DFT results

When Rb2Na2HfTe4 (C222) (at the lattice parameters of Cs2Na2HfTe4) is calculated with DFT-PBEsol, the average high-frequency dielectric constant is 4.130 and the direction-averaged n(0) is 2.032.

When Cu2ZnZrSe4 (I-42m) is calculated with DFT-r2SCAN (remark: doubtful), the average high-frequency dielectric constant is 8.949 and the direction-averaged n(0) is 2.991.

We ran r²SCAN+D3(BJ)-ATM on KNa2POS3 (Cm) ((001) in-plane biaxial strain of +4.5%) and found that its average high-frequency dielectric constant is 3.217 and its direction-averaged n(0) is 1.794.

We ran r²SCAN+D3(BJ) on Ca3SbBr2Cl (P4/mmm) and found that its average high-frequency dielectric constant is 4.459, its direction-averaged n(0) is 2.112 and its linear birefringence (e-ray index minus o-ray index) is 0.042.